crystal; space group; case; functional; remark; result; experimental value
Fe4GaNi2Pb; P-4m2; -; PBEsol+DMFT; -; "highest long-lived on-site d-electron moment in the paramagnetic (PM) phase 2.387 μB; largest instantaneous d-shell magnetic moment 2.630 μB"; -
Ga2GeO5; Cmcm; hydrogen interstitial; DD-RSH-CAM; -; "transition level ε(+/-) measured from the VBM 5.62 eV; transition level ε(+/-) measured down from the CBM 0.49 eV"; -
W0.25Mo0.75Se2/PtTeS van der Waals heterostructure; -; -; HSE06 with r2SCAN's spin-orbit shift; -; "calculated energy gap of PtTeS 1.23 eV; calculated energy gap of W0.25Mo0.75Se2 1.78 eV"; -
LiLuP2S6; C2/c; -; r2SCAN+rVV10; -; me* 1.20 m0; -
Al2GaSb3; Cc; antimony on the aluminum site, Wyckoff site 4a, x = 0.0, y = 0.42, z = 1.0; r2SCAN+rVV10 with HSE06 band edges; -; "transition level ε(-/2-) measured from the VBM 1.46 eV; transition level ε(-/2-) measured down from the CBM 0.13 eV"; -
Bi2MgO6Pt; P21/c; mobile holes (h⁺); HSE06 + spin-orbit coupling; -; "thermoelectric power at 300 K and a carrier density of 1e+18 cm⁻³ 604 μV/K; thermoelectric power at 300 K and a carrier density of 1e+19 cm⁻³ 407 μV/K; thermoelectric power at 300 K and a carrier density of 1e+20 cm⁻³ 220 μV/K; thermoelectric power at 300 K and a carrier density of 1e+21 cm⁻³ 89 μV/K"; -
AlLaMg; Imma; -; DFT (r2SCAN); -; "CIELAB lightness 85; redness (a*) 0.00; yellowness (b*) 4; metric chroma C*ab 4"; -
Gd3Pd4; R-3; -; DFT (r2SCAN); the magnetic order is undecided; net magnetization 1.03 μB/atom; -
Ba2PtFeZn6; Fm-3m; -; MGGAC; -; DOS near EF (about ±0.2 eV) 0.486 states/eV per atom; -
As2Cd; I4122; -; an optimally tuned hybrid with spin-orbit coupling; -; calculated band gap 0.90 eV; band gap = 1.0 eV (approximate value, crystalline)
D03 Fe3Ge; -; -; DFT (r2SCAN); -; "CIELAB lightness 82; redness (a*) -2; yellowness (b*) 9; metric chroma C*ab 9"; -
Bi2W2O9; Pbcn; Pb on Bi's site, in the growth that favours it most; r2SCAN with HSE06 band edges; -; "energy of formation for net charge 0 with the electron chemical potential at the VBM 1.62 eV; energy of formation for net charge -1 with the electron chemical potential at the VBM 2.62 eV"; -
Li3Mg2O6Ru; C2/m; -; DFT (r2SCAN); -; "Ru 4d PDOS per atom integrated over occupied states 5.6; barycentre of the filled part of the Ru 4d band referenced to the valence band edge Ev -4.21 eV; O 2p PDOS per atom integrated over occupied states 5.2; barycentre of the filled part of the O 2p band referenced to the valence band edge Ev -2.67 eV"; -
BaBe2CuF8; C2/m; -; DFT (r2SCAN); -; "nearest-neighbour bond length d(Be–F) 1.54 Å; nearest-neighbour bond length d(Cu–F) 1.86 Å; nearest-neighbour bond length d(Ba–F) 2.65 Å"; -
BaLa2Ti3O10; Cmcm; -; DFT (r2SCAN); -; "Pugh's ductility index (B/G) 1.99; longitudinal acoustic velocity 6.43 km/s; S-wave velocity VS 3.53 km/s; mean sound velocity vm 3.93 km/s; Debye temp. 494 K; theoretical minimum κL 1.3 W/m-K"; -
CoN5Zr4; I4/m; AFM, alternating (101) planes; HISS; doubtful: it includes the strain energy of another functional's geometry; total energy with respect to the ferromagnetically initialised solution -4.56 meV per Co atom; -
Cu4O3Zn; P21/c; -; DFT (r2SCAN); -; calculated band gap 0.07 eV; -
CdHg2Zn2Se5; I-4m2; +1% biaxial strain in the (001) plane; DFT (PBEsol); -; frequency of the lowest Γ-point optical mode (negative values denote imaginary frequencies) 23.15 cm^-1; -
Magnéli phase O5V3; P2/c; -; r2SCAN+U; -; "V 3d PDOS per atom integrated over occupied states 3.1; barycentre of the filled part of the V 3d band referenced to the valence band edge Ev -3.13 eV; O 2p PDOS per atom integrated over occupied states 5.0; barycentre of the filled part of the O 2p band referenced to the valence band edge Ev -4.77 eV"; -
ordered Hf0.5Ti0.5PtW; Imm2; -; PET-OMat-S (machine-learned potential); without LO-TO splitting; top zone-centre optical mode 255 cm^-1; -
chalcopyrite CuFeS2; -; -; DFT (r2SCAN); -; net magnetization 0.00 μB/atom; -
Ge5La5Pt2; C2/m; -; DFT (r2SCAN); -; "rigidity modulus 29.1 GPa; Young's modulus (Y) 77.0 GPa; Poisson's ratio (μ) 0.32; density 7.88 g/cc; incompressibility K 69.6 GPa; universal anisotropic index 0.65"; -
ordered Hf0.5Ti0.5Se2; C2/m; 2D form, N = 2 layers; HSE06+D3(BJ); -; calculated band gap 0.59 eV; -
non-crystalline Ge5Si2S3; -; -; r2SCAN+rVV10; a learned potential made the glass; "isochoric specific heat capacity from harmonic phonons at 100 K 0.249 kJ/(kg K); isochoric specific heat capacity from harmonic phonons at 150 K 0.330 kJ/(kg K); isochoric specific heat capacity from harmonic phonons at 200 K 0.379 kJ/(kg K); isochoric specific heat capacity from harmonic phonons at 250 K 0.409 kJ/(kg K); isochoric specific heat capacity from harmonic phonons at 300 K 0.429 kJ/(kg K); isochoric specific heat capacity from harmonic phonons at 400 K 0.451 kJ/(kg K)"; -
Co2LaSiSn; I4mm; -; PET-OMat-S (machine-learned potential); without LO-TO splitting; top zone-centre optical mode 369 cm^-1; -
CSY2; R-3m; neutral sulfur vacancy, 28-site supercell; DFT (r2SCAN); -; "avg. 1NN radial relaxation around the defect (+ outward, − inward) 0.024 Å; largest displacement of a host atom 0.030 Å"; -
MgSnVCl6; P-31c; -; hybrid DFT (HSE06); -; "calculated minimum direct band gap 3.42 eV; calculated Eg (with SOC) 3.19 eV"; -
BMgRu; Fddd; 99Ru Mössbauer spectrum; DFT (r2SCAN); -; "Ru Mössbauer isomer shift with respect to ruthenium metal -0.13 mm/s; electric quadrupole interaction parameter eQV_zz for ruthenium 0.67 mm/s; main component Vzz of the EFG tensor at Ru 8.63 ×10²¹ V/m²; (Vxx − Vyy)/Vzz at the Ru site 0.36"; -
S5SeTeZn7; R3m; +1% axial strain in the [0001] direction; Stillinger-Weber (force field); -; "energy difference ΔE with respect to the unstrained lattice 0.623 meV per atom; uniaxial stress (+ tensile, − compressive) 0.909 GPa"; -
CrGeV6; Amm2; -; DFT (r2SCAN); -; bulk modulus B0 203 GPa; -
BaRuCrAs2; I4/mmm; random alloy; DFT (r2SCAN); -; "energy of mixing 45.9 meV per atom; regular-solution interaction parameter 0.459 eV per shared site; density 6.62 g/cc; departure of the cell volume from Vegard's law (positive if larger) 0.1 %"; -
amorphous TiO2; -; S on Ti's site, mean over sites; hybrid DFT (HSE06); "this method failed its lab check; a learned potential made the glass; the carrier often lies away from the defect"; "transition level ε(2+/+) measured from the VBM 3.35 eV; transition level ε(2+/+) measured down from the CBM 0.89 eV; transition level ε(+/0) measured from the VBM 2.78 eV; donor ionization energy (+/0) 1.46 eV; acceptor ionization energy (0/-) 3.65 eV; transition level ε(0/-) measured down from the CBM 0.59 eV"; -